First-principles data

rhombohedral F3Fe by harmonic phonons (r2SCAN+U, with PBEsol+U's Born charges) -> lowest ω_opt(Γ) (r2SCAN+U, < 0 if imaginary) 111 1/cm, highest zone-centre mode frequency from r²SCAN+U, neglecting LO–TO splitting 633 1/cm, wavenumber of the softest cell-doubling mode from r²SCAN+U (negative when imaginary) 71 1/cm, wavenumber of the largest imaginary mode at the r²SCAN+U level (written as negative, 0 if absent) 0 1/cm, maximum phonon frequency ω_max calculated with r²SCAN+U 661 1/cm, average vibrational frequency from r2SCAN with a Hubbard U correction 294 1/cm
Fe9O10 (P-1, No. 2) by harmonic phonons (r2SCAN+U, with PBEsol+U's Born charges) -> lowest ω_opt(Γ) (r2SCAN+U, < 0 if imaginary) 119 1/cm, average vibrational frequency from r2SCAN with a Hubbard U correction 302 1/cm, zero-point vibrational energy (ZPVE) calculated with r2SCAN+U 56.2 meV atom⁻¹, maximum phonon frequency ω_max calculated with r²SCAN+U 573 1/cm, harmonic volumetric heat capacity at 298 K (r2SCAN+U) 3.274 MJ/(m³·K)